Computed values

## Bi2TeS2 (space group R3m), N_S defect, 3a site (0, 0, 0.83), most favorable growth conditions for the defect
r²SCAN+rVV10 with HSE06 band edges results
defect formation energy at mid-gap: 2.99 eV

## BaGeSi3O9 (space group P-6c2), Vac_O defect, 6k site at (0.41, 0.26, 0.25), growth conditions most favorable to the defect
r²SCAN with HSE06 band edges results
remark: further charges may be stable
defect formation energy at mid-gap: 3.14 eV